At the r2SCAN+U level, CuMgV2O7 (space group P2/c) shows a unit cell volume (66 atoms) of 816.4 Å³.
At the PET-OMat-S (machine-learned potential) level, Ti2Pt3Cu3 (space group R32) shows a unit cell volume (hexagonal axes, 24 atoms) of 349.1 Å³.
According to r2SCAN0, Al4N3P (space group Pm) has a unit cell volume of 98.44 Å³, a number of atoms in the cell of 8 and a volume per atom of 12.31 Å³.
At the PET-MAD-S 1.6 (machine-learned potential) level, defect chalcopyrite zinc gallium telluride shows a unit cell volume of 429.2 Å³ and a number of formula units Z of 2.
According to DFT-PBE, aluminum antimonide (AlSb) has a unit cell volume of 242.0 Å³ and a number of atoms in the cell of 8.
At the DFT-PBE level, silver metaphosphate (AgPO3) (space group R3) shows a unit cell volume (hexagonal axes) of 1075 Å³ and a number of atoms in the cell of 45.
According to mBEEF, InTiZnGa (space group Pmmm) has a unit cell volume of 66.75 Å³, a number of atoms in the cell of 4 and a volume per atom of 16.69 Å³.
At the hybrid DFT (HSE06) level, BeAg2SnTe3Se (space group P1) shows a unit cell volume (8 atoms) of 230.6 Å³ and a volume per atom of 28.83 Å³.
At the HISS level, Li3Hg2In3Se8 (space group P-4) shows a unit cell volume of 426.0 Å³ and a number of formula units Z of 1.
At the BEEF-vdW level, NaGaAs (space group C2/m) shows a unit cell volume (12 atoms) of 292.1 Å³ and a volume per atom of 24.34 Å³.
At the r2SCAN+U level, Al2VO5 (space group Cmcm) shows a unit cell volume (32 atoms) of 321.3 Å³ and a volume per atom of 10.04 Å³.
According to DFT (r2SCAN), KAg2VO4 (space group I-42m) has a unit cell volume (16 atoms) of 243.0 Å³.
According to DFT (r2SCAN), ScPd2In2 (space group P-3m1) has a unit cell volume (5 atoms) of 99.55 Å³ and a volume per atom of 19.91 Å³.
According to r2SCAN+rVV10, YVI6 (space group R-3) has a unit cell volume (hexagonal axes, 24 atoms) of 874.1 Å³.
At the DFT-PBEsol level, Fr3Cu2AgSb2 (space group C2/m) shows a unit cell volume (Z = 2) of 564.6 Å³.
According to PET-OMAD-S (machine-learned potential), ZrMoN2 (space group P-6m2) has a unit cell volume of 50.16 Å³ and a number of formula units Z of 1.
At the PET-OMat-S (machine-learned potential) level, BeCo2Si (space group P4/mmm) shows a unit cell volume (4 atoms) of 38.49 Å³ and a volume per atom of 9.623 Å³.
At the DFT (r2SCAN) level, Sr2Au3Zn5 (space group Ibam) shows a unit cell volume of 836.0 Å³ and a number of formula units Z of 4.
According to r2SCAN+rVV10, TiWInC (space group P63mc) has a unit cell volume of 115.6 Å³, a number of atoms in the cell of 8 and a volume per atom of 14.45 Å³.
At the PET-OMat-S (machine-learned potential) level, hafnium titanate (HfTiO4) (space group P-421m) shows a unit cell volume of 140.3 Å³ and a number of atoms in the cell of 12.
According to DFT (r2SCAN), Au4Cu2Zn3 (space group C2/m) has a unit cell volume of 270.2 Å³ and a number of atoms in the cell of 18.
At the DFT (r2SCAN) level, Au2P3 (space group C2/m) shows a unit cell volume (20 atoms) of 384.2 Å³ and a volume per atom of 19.21 Å³.
According to DFT (r2SCAN), ScAgSTe (space group Pmm2) has a unit cell volume of 93.80 Å³, a number of formula units Z of 1 and a volume per atom of 23.45 Å³.
According to r2SCAN+rVV10, SeAtI (space group Cm) has a unit cell volume (6 atoms) of 222.4 Å³.